First-principles data

Task: estimate the r2SCAN+rVV10 result for MgScInTe₃ [Cmcm].
Answer: electron band mass 0.76 m₀